Computed values

Q: What does PET-OMat-S (machine-learned potential) give for orthorhombic lead germanide (PbGe<sub>3</sub>) (Cmcm)?
A: The volume of the unit cell (16 atoms) is 456.3 Å³ and the volume per atom is 28.52 Å³.

Q: What does HSE give for Pt4Ag (I4/m)?
A: The volume of the unit cell (Z = 2) is 155.6 Å³ and the volume per atom is 15.56 Å³.

Task: estimate the r²SCAN result for tetragonal AlPO<sub>4</sub> (I-4).
Answer: volume of the unit cell 184.4 Å³ and number of formula units Z 2

Q: What does optB88-vdW give for PtSTe (R3m)?
A: The volume of the unit cell (hexagonal axes, 9 atoms) is 202.6 Å³.

Q: What does r²SCAN give for rhombohedral CaLaGaGeTe<sub>2</sub> (R-3m)?
A: The volume of the unit cell (hexagonal axes) is 1130 Å³, the number of atoms in the cell is 36 and the volume per atom is 31.39 Å³.

Task: estimate the r²SCAN result for monoclinic ScZrW<sub>2</sub>MoC<sub>5</sub> (Pm).
Answer: volume of the unit cell (Z = 2) 221.2 Å³

Q: What does rVV10 give for trigonal TaVSn<sub>2</sub>S<sub>6</sub>TeSe (P3m1)?
A: The volume of the unit cell (Z = 1) is 277.8 Å³.

Task: estimate the r²SCAN result for L12 ThRh<sub>3</sub>.
Answer: volume of the unit cell (4 atoms) 69.04 Å³

Q: What does GGA-PBEsol give for trigonal copper indium antimonide (Cu<sub>2</sub>In<sub>2</sub>Sb) (P-3m1)?
A: The volume of the unit cell is 101.3 Å³ and the number of formula units Z is 1.

Task: estimate the r²SCAN result for orthorhombic calcium niobium tin germanide (Ca<sub>4</sub>Nb<sub>4</sub>SnGe<sub>3</sub>) (Amm2).
Answer: volume of the unit cell 545.7 Å³ and number of atoms in the cell 24

Q: What does GGA-PBEsol give for CsLiAgF6 (P-31c)?
A: The volume of the unit cell (18 atoms) is 317.1 Å³.

Task: estimate the EAM (force field) result for rhombohedral W<sub>4</sub>CoNi intermetallic (R-3m) (remark: doubtful: it relaxed to a cell whose proportions differ from the given one's by over 8%).
Answer: volume of the unit cell (hexagonal axes) 305.2 Å³ and number of formula units Z 3

Task: estimate the r2SCAN+rVV10 result for trigonal tin cadmium bromide (Sn<sub>2</sub>CdBr<sub>6</sub>) (P-31m).
Answer: volume of the unit cell 292.4 Å³ and number of atoms in the cell 9

Task: estimate the GGA-PBEsol result for hexagonal platinum lead silicide (Pt<sub>2</sub>PbSi<sub>2</sub>) (P6<sub>3</sub>/mmc).
Answer: volume of the unit cell 183.5 Å³ and number of formula units Z 2

Q: What does MACE-MPA-0 (machine-learned potential) give for tetragonal Mg<sub>2</sub>Sc<sub>2</sub>Co intermetallic (I4/mmm)?
A: The volume of the unit cell (10 atoms) is 201.9 Å³.

Q: What does PET-OMAD-S (machine-learned potential) give for rhombohedral Pb<sub>2</sub>CGe (R3m)?
A: The volume of the unit cell (hexagonal axes, Z = 6) is 586.8 Å³.

Q: What does MACE-MPA-0 (machine-learned potential) give for monoclinic Pb<sub>2</sub>SnSeTe<sub>2</sub> (Cm)?
A: The volume of the unit cell (Z = 4) is 789.6 Å³.

Task: estimate the PBE+D3(BJ) result for trigonal zirconium tin sulfide (ZrSnS<sub>4</sub>) (P-3m1).
Answer: volume of the unit cell (Z = 1) 133.0 Å³ and volume per atom 22.16 Å³

Q: What does MACE-MPA-0 (machine-learned potential) give for Co3Pt2Cu3Al8 (Pmm2)?
A: The volume of the unit cell (Z = 1) is 205.3 Å³ and the volume per atom is 12.83 Å³.

Q: What does PET-OMat-S (machine-learned potential) give for orthorhombic V<sub>2</sub>WFe<sub>4</sub>Ga intermetallic (Pmmm)?
A: The volume of the unit cell is 98.87 Å³ and the number of formula units Z is 1.

Q: What does r²SCAN give for monoclinic Pb<sub>2</sub>SiO<sub>4</sub> (C2)?
A: The volume of the unit cell is 281.4 Å³ and the number of atoms in the cell is 14.

Task: estimate the HSE12 result for cubic PuZn<sub>2</sub> intermetallic (Fd-3m).
Answer: volume of the unit cell (Z = 8) 469.2 Å³ and volume per atom 19.55 Å³

Q: What does r²SCAN give for DyMgNi4H6 (F-43m)?
A: The volume of the unit cell is 411.8 Å³, the number of atoms in the cell is 48 and the volume per atom is 8.580 Å³.

Task: estimate the r²SCAN result for tetragonal Rh<sub>2</sub>FeGa intermetallic (I4/mmm).
Answer: volume of the unit cell (8 atoms) 107.4 Å³